First-principles data

crystal; symmetry; system; experiment; method; remark; result
Fe₂HfO₆Sr; P-6m2, no. 187; -; -; PET-OMat-S (machine-learned potential); -; atomic volume 14.3 Å³ per atom
orthorhombic Co₂Si; -; -; -; DFT-r2SCAN; -; "unscreened Drude ħω_p 3.06 eV; solar absorptance αs (opaque) 42 %; light transmittance τv of a 10 nm layer 23 %; average interband dielectric loss factor ε″ over the 800–2500 nm band 41"
amorphous Al50Y39Hf11 oxide; -; -; -; r²SCAN+rVV10; a learned potential made the glass; "ρ 4.838 g/cm³; tensile modulus 134.062 GPa; average cation coordination 5.476; mean bond length 2.082 angstrom; energy of formation from the elements -3.551 eV/atom"
YFe5; F-43m; -; -; DFT-r2SCAN; -; "Y 4d orbital occupancy per atom 2.6; occupied Y 4d band center relative to the Fermi level -1.98 eV; Fe 3d orbital occupancy per atom 6.7; occupied Fe 3d band center relative to the Fermi level -2.14 eV"
defect chalcopyrite Ga₂Te₄Zn; I-4, no. 82; -; band gap 1.35 eV (defect chalcopyrite, 298 K, structure uncertain); HSE06+D3; -; computed band-gap energy 1.65 eV
Sr2Rh3PdSn4; P-4m2; -; -; DFT-r2SCAN; -; "Rh 4d orbital occupancy per atom 8.6; occupied Rh 4d band center relative to the Fermi level -2.28 eV; Pd 4d orbital occupancy per atom 9.4; occupied Pd 4d band center relative to the Fermi level -3.37 eV; Sn 5s orbital occupancy per atom 1.5; occupied Sn 5s band center relative to the Fermi level -7.76 eV"
brookite O₂Ti; -; -; O2Ti (anatase, I41/amd): hole mass 0.8 m_e; DFT-r2SCAN; -; directionally averaged hole effective mass (harmonic mean) 1.506 m_0
Ba2LaZrO6; C2/m; -2.4% uniaxial strain along [010]; -; TPSS; -; density of states within about 0.2 eV of the Fermi energy 1.039 states/eV per atom